DFT results

Calculations on Ba3MgMnO6 (space group R-3c) with DFT-r2SCAN yield a net moment of 0.00 μB/formula unit.

Calculations on FeRuPt4Ni4 (space group P4mm) with HSEsol (remark: another spin order may be lower) yield a magnetic moment of 8.46 μB/formula unit.

Calculations on Tc6GeSi (space group P4/mmm) with DFT-PBEsol yield a magnetic moment of 0.00 μB/formula unit.

With DFT-r2SCAN, we obtain for Hf4NbC4 (space group I4/m) a magnetic moment of 0.00 μB per formula unit.